hexagonal SnPtLaLi (#186); DFT-PBE; magnetic moment: 0.00 μB per formula unit
CaFe4S2 (P42/mnm); DFT (r2SCAN); net moment: 10.60 μB/formula unit
Au6Mn5 (Immm); OFR2 (remark: another spin order may be lower); total spin moment: 4.20 μB per formula unit
hexagonal Co₂Fe (#187); DFT (LDA) (remark: doubtful; another spin order may be lower); net magnetic moment: 1.56 μB per formula unit
La6Ir2Pt (P-31m); DFT (r2SCAN); magnetic moment: 0.00 μB per formula unit
triclinic C₁₄H₂₆NiO₆ (#2); LDA+U; total spin moment: 2.00 μB per formula unit
tetragonal In₄PbTe₃ (#140); r²SCAN+rVV10; total magnetic moment: 0.00 μB/formula unit
hexagonal BeMn₃V₃Ge₂ (#189); DFT (r2SCAN); magnetic moment per formula unit: 0.00 μB
tetragonal FeMnLaGe₂ (#119); DFT (r2SCAN); total spin moment: 0.00 μB per formula unit
Lu2CuMnO5 (Pmn21); DFT (r2SCAN); total spin moment per formula unit: 0.00 μB
Hf6Ni7Ga16 (Fm-3m); DFT-PBE; magnetic moment: 0.00 μB per formula unit
rhombohedral MnK₂GeF₆ (#148); PBEsol+U (remark: other calculations of this phase find no net moment); total spin moment: 5.0 μB/formula unit
ThRhP (I41md); DFT (r2SCAN); net moment: 0.00 μB/formula unit
tetragonal Fe₃Pb₄O₈Br (#123); r²SCAN+U; net magnetic moment per formula unit: 0.00 μB
trigonal Hf₂ScBi₆Rb₇O₁₈ (#162); DFT (r2SCAN); total magnetic moment per formula unit: 0.00 μB
rhombohedral Zn₂SeS (#160); DFT (r2SCAN); total spin moment per formula unit: 0.00 μB
tetragonal Ni₂N (#123); DFT (r2SCAN); net magnetic moment: 0.00 μB/formula unit
BaMg2Bi2 (P-3m1); DFT (r2SCAN); net moment: 0.00 μB/formula unit
scheelite WSrO₄; DFT (r2SCAN); net moment: 0.00 μB per formula unit
CsCl-type CoSi; hybrid DFT (HSE06); magnetic moment per formula unit: 0.95 μB
TaO2Br (Cmcm); DFT (r2SCAN); total magnetic moment: 0.00 μB per formula unit
tetragonal Co₃Rh₂ (#139); OFR2; total spin moment per formula unit: 5.57 μB
α-B₂O₃; DFT (r2SCAN); magnetic moment per formula unit: 0.00 μB
monoclinic Fe₂ZnMgF₁₀ (#5); optB88-vdW (remark: not the ground state); net magnetic moment per formula unit: 10.00 μB